Computed values

Task: estimate the PBE result for Ga3PAs2 in I-4m2, No. 119.
Answer: unit-cell volume 272.8 Å³, number of formula units Z 2 and volume per atom 22.73 Å³

Q: What does r2SCAN give for ZnHgBe2S4 in P3m1, No. 156?
A: The unit-cell volume (8 atoms) is 146.1 Å³.

Q: What does r2SCAN+rVV10 give for Cu2AgSbO4 in Amm2, No. 38?
A: The unit-cell volume is 219.8 Å³, the number of atoms in the cell is 16 and the volume per atom is 13.74 Å³.

Task: estimate the PBEsol result for GaCo3Fe2 in P4/mmm, No. 123.
Answer: unit-cell volume 66.88 Å³, number of formula units Z 1 and volume per atom 11.15 Å³

Task: estimate the rev-vdW-DF2 result for BiOF in R-3m, No. 166.
Answer: unit-cell volume (hexagonal axes) 288.8 Å³ and number of atoms in the cell 18

Task: estimate the r2SCAN result for GaCdZn in P4/nmm, No. 129.
Answer: unit-cell volume (6 atoms) 111.9 Å³ and volume per atom 18.66 Å³

Task: estimate the PET-OMAD-S (machine-learned potential) result for PbGeSSe in R3m.
Answer: unit-cell volume (hexagonal axes, 12 atoms) 283.6 Å³ and volume per atom 23.63 Å³

Task: estimate the PBE result for TaNbLi2O6 in R3, No. 146.
Answer: unit-cell volume (hexagonal axes, 30 atoms) 346.3 Å³

Q: What does PET-MAD-S 1.6 (machine-learned potential) give for CaBa5 in P4/mmm, No. 123?
A: The unit-cell volume is 356.6 Å³, the number of atoms in the cell is 6 and the volume per atom is 59.43 Å³.

Task: estimate the SevenNet-l3i5 (machine-learned potential) result for SnPt8 in I4/mmm, No. 139.
Answer: unit-cell volume (18 atoms) 292.5 Å³

Task: estimate the SCAN+rVV10 result for AlInSe2 in I4/mcm, No. 140.
Answer: unit-cell volume 404.6 Å³ and number of formula units Z 4

Task: estimate the HSE06 result for Al7N2P4As in R3m, No. 160.
Answer: unit-cell volume (hexagonal axes, Z = 3) 743.1 Å³

Q: What does optB88-vdW give for GeTe in P63/mmc?
A: The unit-cell volume is 112.8 Å³ and the number of formula units Z is 2.

Q: What does PET-MAD-S 1.6 (machine-learned potential) give for Au2Ta3 in I4/mmm, No. 139?
A: The unit-cell volume is 175.5 Å³ and the number of formula units Z is 2.

Task: estimate the r2SCAN+rVV10 result for 3R-MoSeS in R3m.
Answer: unit-cell volume (hexagonal axes) 173.0 Å³, number of formula units Z 3 and volume per atom 19.22 Å³

Task: estimate the HSE06+D3 result for Ca2PbCl6 in P-31c.
Answer: unit-cell volume (18 atoms) 535.2 Å³ and volume per atom 29.73 Å³

Task: estimate the r2SCAN result for Ag3SbS4 in Pmn21, No. 31.
Answer: unit-cell volume (Z = 2) 387.7 Å³

Task: estimate the PBEsol result for keatite (SiO2) in P43212, No. 96.
Answer: unit-cell volume 524.2 Å³ and number of atoms in the cell 36

Task: estimate the r2SCAN+SOC result for TaHf3Sb4 in R3, No. 146.
Answer: unit-cell volume (hexagonal axes, Z = 3) 514.2 Å³ and volume per atom 21.42 Å³

Task: estimate the WC result for BiHgBa in P63/mmc, No. 194.
Answer: unit-cell volume (6 atoms) 188.5 Å³

Q: What does r2SCAN give for Sr7CaSi4S16 in P1?
A: The unit-cell volume is 685.7 Å³ and the number of formula units Z is 1.

Task: estimate the r2SCAN result for YHf3N4 in P63/mmc.
Answer: unit-cell volume (Z = 2) 195.7 Å³ and volume per atom 12.23 Å³

Q: What does r2SCAN give for VBiPb2O6 in Pnma, No. 62?
A: The unit-cell volume (Z = 4) is 694.0 Å³.

Q: What does SevenNet-0 (machine-learned potential) give for PbCl2 in Fm-3m?
A: The unit-cell volume is 354.5 Å³ and the number of formula units Z is 4.

Task: estimate the MACE-MPA-0 (machine-learned potential) result for PdIrMn2 in C2/m, No. 12.
Answer: unit-cell volume (8 atoms) 116.2 Å³

Task: estimate the r2SCAN+U result for U16O31 in I-43m.
Answer: unit-cell volume (94 atoms) 1321 Å³

Q: What does r2SCAN give for SrBiNbO5 in Pca21?
A: The unit-cell volume is 465.0 Å³, the number of formula units Z is 4 and the volume per atom is 14.53 Å³.

Task: estimate the r2SCAN result for BiLa6SbO6 in Cm, No. 8.
Answer: unit-cell volume (28 atoms) 625.0 Å³

Task: estimate the r2SCAN result for CuCo4Y in P-6m2, No. 187.
Answer: unit-cell volume 82.56 Å³, number of atoms in the cell 6 and volume per atom 13.76 Å³

Task: estimate the HSE06 result for InPt2MgBa in F222, No. 22.
Answer: unit-cell volume (20 atoms) 470.6 Å³

Q: What does PBEsol give for Sc2Sr3O5S in P4/mmm, No. 123?
A: The unit-cell volume (Z = 1) is 175.0 Å³.

Q: What does HSE06 give for Cu5ZrSb in P4/mmm, No. 123?
A: The unit-cell volume is 116.1 Å³, the number of atoms in the cell is 7 and the volume per atom is 16.58 Å³.